Calculated properties

[r2SCAN] TmNiP in No. 194: shear modulus = 72 GPa, Young's modulus = 183 GPa
[r2SCAN] Ba2Zn3Ga4Sn in No. 115: shear modulus = 27.8 GPa, Young's modulus = 70.6 GPa, Poisson ratio = 0.27, density = 6.30 g/cm³, hydrostatic bulk modulus = 51.7 GPa
[r2SCAN] Ca2MnRh2 in No. 71: shear modulus = 32.4 GPa, Young's modulus = 85.5 GPa, Poisson ratio = 0.32, density = 5.49 g/cm³, hydrostatic bulk modulus = 76.7 GPa, universal anisotropy index = 0.35
[r2SCAN] SmIr3B2 in No. 191: shear modulus = 126 GPa, Young's modulus = 324 GPa, Poisson ratio = 0.29, density = 15.3 g/cm³, hydrostatic bulk modulus = 256 GPa, universal anisotropy index = 0.86
[r²SCAN+rVV10] CuC10N2H8Cl4 in P-1: shear modulus = 5.8 GPa, Young's modulus = 15.1 GPa, Poisson ratio = 0.31, density = 1.95 g/cm³, hydrostatic bulk modulus = 12.5 GPa, universal anisotropy index = 2.7
[r2SCAN] Sc2InSn3 in No. 141: shear modulus = 42.2 GPa, Young's modulus = 105 GPa, Poisson ratio = 0.25, density = 6.68 g/cm³, hydrostatic bulk modulus = 69.0 GPa, universal anisotropy index = 0.48
[r2SCAN] HgWN2 in No. 194: shear modulus = 90 GPa, Young's modulus = 235 GPa
[r2SCAN] Mg5Pd4Ag in No. 123: shear modulus = 27.5 GPa, Young's modulus = 75.1 GPa, Poisson ratio = 0.37, density = 6.73 g/cm³, hydrostatic bulk modulus = 93.9 GPa, universal anisotropy index = 7.1
[r2SCAN] Ca(PF6)F in No. 2: shear modulus = 17.4 GPa, Young's modulus = 46.1 GPa, Poisson ratio = 0.33, density = 3.19 g/cm³, hydrostatic bulk modulus = 41.3 GPa, universal anisotropy index = 6.2
[r2SCAN] AuSb in No. 225: shear modulus = 23.6 GPa, Young's modulus = 65.2 GPa, Poisson ratio = 0.38, density = 11.4 g/cm³, hydrostatic bulk modulus = 93.8 GPa, universal anisotropy index = 6.9
[r2SCAN] TiMoP in P-62m: shear modulus = 119 GPa, Young's modulus = 302 GPa, Poisson ratio = 0.27, density = 6.78 g/cm³, hydrostatic bulk modulus = 218 GPa, universal anisotropy index = 0.06
[r²SCAN+rVV10] LiIn3AlP3TeS in No. 44: shear modulus = 25 GPa, Young's modulus = 65 GPa
[r2SCAN] MnPtGe in No. 62: shear modulus = 36 GPa, Young's modulus = 99 GPa
[r2SCAN] Hf2NiAu3 in No. 99: shear modulus = 63.4 GPa, Young's modulus = 170 GPa, Poisson ratio = 0.34, density = 16.1 g/cm³, hydrostatic bulk modulus = 174 GPa, universal anisotropy index = 1.5
[r²SCAN+rVV10] KSnAsS5 in No. 55: shear modulus = 8.6 GPa, Young's modulus = 22.8 GPa, Poisson ratio = 0.32, density = 3.13 g/cm³, hydrostatic bulk modulus = 20.6 GPa, universal anisotropy index = 3.9
[r2SCAN] Ni8PdS8 in No. 225: shear modulus = 27.6 GPa, Young's modulus = 76.0 GPa, Poisson ratio = 0.38, density = 5.34 g/cm³, hydrostatic bulk modulus = 103 GPa, universal anisotropy index = 0.44
[r²SCAN+rVV10] C16H10Cl4O6Zn in No. 2: shear modulus = 6.2 GPa, Young's modulus = 16.4 GPa, Poisson ratio = 0.32, density = 1.94 g/cm³, hydrostatic bulk modulus = 14.8 GPa, universal anisotropy index = 1.8
[r2SCAN] Y2IrPd3Ge4 in No. 99: shear modulus = 35.2 GPa, Young's modulus = 97.3 GPa, Poisson ratio = 0.38, density = 8.94 g/cm³, hydrostatic bulk modulus = 136 GPa, universal anisotropy index = 0.52
[r2SCAN] Ca8Pt2In in No. 12: shear modulus = 10.9 GPa, Young's modulus = 29.3 GPa, Poisson ratio = 0.35, density = 4.04 g/cm³, hydrostatic bulk modulus = 32.8 GPa, universal anisotropy index = 8.8
[r2SCAN] Zr5AlPb3 in No. 193: shear modulus = 66.4 GPa, Young's modulus = 165 GPa, Poisson ratio = 0.24, density = 9.15 g/cm³, hydrostatic bulk modulus = 106 GPa, universal anisotropy index = 0.03
[r²SCAN+rVV10] Pb2Ti3O8 in C2/m: shear modulus = 40.8 GPa, Young's modulus = 107 GPa, Poisson ratio = 0.31, density = 6.43 g/cm³, hydrostatic bulk modulus = 82.3 GPa, universal anisotropy index = 1.7
[r²SCAN+rVV10] WMo2Te6 in P21/m: shear modulus = 18 GPa, Young's modulus = 46 GPa
[r2SCAN] Mg4Cu2Ga3 in No. 12: shear modulus = 29.8 GPa, Young's modulus = 77.4 GPa, Poisson ratio = 0.30, density = 4.60 g/cm³, hydrostatic bulk modulus = 61.3 GPa, universal anisotropy index = 1.4
[r2SCAN] Ni3PtGe2 in No. 99: shear modulus = 32.8 GPa, Young's modulus = 93.2 GPa, Poisson ratio = 0.42, density = 11 g/cm³, hydrostatic bulk modulus = 190 GPa, universal anisotropy index = 4.3